Computed values

When CeCmZr2O7 [Imma] is calculated with r2SCAN+U shifted to the HSE06 gap, the onset of direct absorption at 1 per μm is 3.36 eV, the calculated onset above band gap is 0.42 eV, the onset of direct absorption at 10 per μm is 6.15 eV, the direct absorption at 589 nm is 0.00 per μm and the efficiency of an ideal solar cell 0.5 μm thick by direct absorption is 1.8 %. When Bi4V2O11 [Cm] is calculated with r2SCAN shifted to the HSE06 gap, the onset of direct absorption at 1 per μm is 3.79 eV, the calculated onset above band gap is 0.10 eV, the onset of direct absorption at 10 per μm is 4.02 eV, the direct absorption at 589 nm is 0.00 per μm and the efficiency of an ideal solar cell 0.5 μm thick by direct absorption is 0.3 %.